Calculated properties

SmHS (space group P$\bar{6}$m2) by r2SCAN shifted to the HSE06 gap => static refractive index n(0) 2.60, ε$_∞$ 6.76, refractive index at a wavelength of 589 nm 2.76, long-wavelength birefringence 0.046, birefringence at 589 nm 0.076, E$_{onset}$ (direct absorption, α = 1/μm) 3.06 eV
TaVO$_5$ (space group P2$_1$/c), vanadium vacancy, site 4e at 0.15 0.74 0.56 by r2SCAN with HSE06 band edges => (0/−) CTL above the VBM 2.15 eV, (0/−) CTL below the CBM 1.46 eV, (−/5−) CTL above the VBM 2.58 eV, (−/5−) CTL below the CBM 1.02 eV